Task: estimate the vdW-DF-cx result for MgSn2 in R32.
Answer: ΔEf -0.10 eV per atom

Q: What does r2SCAN+rVV10 give for Ba2SrLaSe4 in P2/m, No. 10?
A: The calculated bandgap energy is 0.00 eV.

Q: What does DFT (r2SCAN) give for Na2YCuF8 in P-1, No. 2?
A: The me* at 2° from [110] is 6.7 mₑ.

Task: estimate the hybrid DFT (HSE06) result for PaSbO5 in C2/c, No. 15.
Answer: high-frequency dielectric constant 3.98, frequency of the lowest-lying optic mode at the zone centre 101 cm⁻¹ and highest zone-centre vibrational frequency including the LO shift 932 cm⁻¹